- Rb2Cu2TiS4 (P42/mcm), at 300 K: r²SCAN phononic part of the thermal conductivity 1.9 W/m-K, κL (isotopically pure) 2.0 W/m-K, lattice thermal conductivity including grain-boundary scattering (100 nm grains) 1.5 W/m-K, thermal diffusivity of the lattice 1.2 mm²/s, heat capacity at constant volume (Cv) 1.65 MJ/(m³ K), specific-heat-weighted anharmonic phonon linewidth in percent of frequency 2.5